{"formula": "Ti2IrNi3 intermetallic", "sg": "R-3m, no. 166", "xc": "PET-OMat-S (machine-learned potential)", "elastic constant C44 [GPa]": 97.72, "Poisson's ratio (Hill average)": 0.299, "longitudinal speed of sound in a polycrystal [km/s]": 5.871, "transverse speed of sound in a polycrystal [km/s]": 3.142, "elastic Debye temperature [K]": 440.9}
{"formula": "O6Ra2SbSc", "sg": "Fm-3m, no. 225", "xc": "PBEsol", "elastic constant C44 [GPa]": 100.9, "Poisson's ratio (Hill average)": 0.238}
{"formula": "MgPt5Pd2 intermetallic", "sg": "I4/mmm, no. 139", "xc": "SevenNet-0 (machine-learned potential)", "elastic constant C44 [GPa]": 64.99, "Poisson's ratio (Hill average)": 0.391, "longitudinal speed of sound in a polycrystal [km/s]": 3.886, "transverse speed of sound in a polycrystal [km/s]": 1.645, "elastic Debye temperature [K]": 221.3}
{"formula": "ordered HfSe0.5Te1.5", "sg": "P-3m1, no. 164", "xc": "MACE-MPA-0+D3(BJ) (machine-learned potential)", "elastic constant C44 [GPa]": 16.61, "Poisson's ratio (Hill average)": 0.176}
{"formula": "MgTi3Cu4 intermetallic", "sg": "R-3m, no. 166", "xc": "EAM (force field)", "elastic constant C44 [GPa]": 28.87, "Poisson's ratio (Hill average)": 0.374, "longitudinal speed of sound in a polycrystal [km/s]": 5.103, "transverse speed of sound in a polycrystal [km/s]": 2.292, "elastic Debye temperature [K]": 308.9}
{"formula": "Mg2Cd4Se5Te", "sg": "P3m1", "xc": "PET-OMat-S (machine-learned potential)", "elastic constant C44 [GPa]": 13.05, "Poisson's ratio (Hill average)": 0.342, "longitudinal speed of sound in a polycrystal [km/s]": 3.656, "transverse speed of sound in a polycrystal [km/s]": 1.791, "elastic Debye temperature [K]": 192.8}
{"formula": "Bi2S2Se", "sg": "R-3m", "xc": "PET-OMat-S+D3(BJ) (machine-learned potential)", "elastic constant C44 [GPa]": 18.08, "Poisson's ratio (Hill average)": 0.283}
{"formula": "H2O2ScY", "sg": "P-4m2, no. 115", "xc": "MACE-MPA-0 (machine-learned potential)", "elastic constant C44 [GPa]": 66.88, "Poisson's ratio (Hill average)": 0.280, "longitudinal speed of sound in a polycrystal [km/s]": 7.800, "transverse speed of sound in a polycrystal [km/s]": 4.310, "elastic Debye temperature [K]": 644.3}
{"formula": "hafnium tin oxide (HfSn2O6)", "sg": "P-31m, no. 162", "xc": "MACE-MPA-0 (machine-learned potential)", "elastic constant C44 [GPa]": 131.1, "Poisson's ratio (Hill average)": 0.276, "longitudinal speed of sound in a polycrystal [km/s]": 6.389, "transverse speed of sound in a polycrystal [km/s]": 3.554, "elastic Debye temperature [K]": 508.8}
{"formula": "potassium lithium arsenide (K2LiAs)", "sg": "R3m, no. 160", "xc": "PET-OMat-S (machine-learned potential)", "remark": "doubtful: it relaxed to a cell whose proportions differ from the given one's by over 8%", "elastic constant C44 [GPa]": 5.57, "Poisson's ratio (Hill average)": 0.183, "longitudinal speed of sound in a polycrystal [km/s]": 3.124, "transverse speed of sound in a polycrystal [km/s]": 1.946, "elastic Debye temperature [K]": 198.9}
{"formula": "lithium lutetium nickel silicide (LiLuNiSi)", "sg": "F-43m, no. 216", "xc": "r2SCAN", "elastic constant C44 [GPa]": 63.59, "Poisson's ratio (Hill average)": 0.261, "longitudinal speed of sound in a polycrystal [km/s]": 4.954, "transverse speed of sound in a polycrystal [km/s]": 2.816, "elastic Debye temperature [K]": 385.6}
{"formula": "Pb5S5SeSn", "sg": "P3m1, no. 156", "xc": "PET-MAD-S 1.6 (machine-learned potential)", "elastic constant C44 [GPa]": 41.33, "Poisson's ratio (Hill average)": 0.290, "longitudinal speed of sound in a polycrystal [km/s]": 3.543, "transverse speed of sound in a polycrystal [km/s]": 1.927, "elastic Debye temperature [K]": 213.6}